Calculated properties

Crystal	Symmetry	Method	Result
Mg4Sb2O	I4/mmm, no. 139	PBEsol	conventional cell volume 267.4 Å³; number of formula units Z 2; volume per atom 19.10 Å³
In4AsPO10	P1, no. 1	PBE	conventional cell volume 216.5 Å³; number of atoms in the cell 16
ZrGe4SiN8	R3m, no. 160	PET-OMAD-S (machine-learned potential)	conventional cell volume (hexagonal axes) 434.6 Å³; number of atoms in the cell 42; volume per atom 10.35 Å³
fcc Re	-	optB88-vdW	conventional cell volume 60.11 Å³; number of atoms in the cell 4
NbV2Al	Fm-3m, no. 225	r²SCAN	conventional cell volume 247.8 Å³; number of atoms in the cell 16; volume per atom 15.49 Å³
NbP	F-43m	PET-MAD-S 1.6 (machine-learned potential)	conventional cell volume (8 atoms) 173.4 Å³; volume per atom 21.67 Å³
GaAlPSb	P3m1, no. 156	MACE-MPA-0 (machine-learned potential)	conventional cell volume 101.7 Å³; number of atoms in the cell 4
Sn2SiGeO8	Cmmm, no. 65	PBE	conventional cell volume 255.7 Å³; number of atoms in the cell 24